When Ba2NdFe3O9 [P-3c1] is calculated with r²SCAN+U, the bulk modulus is 159 GPa.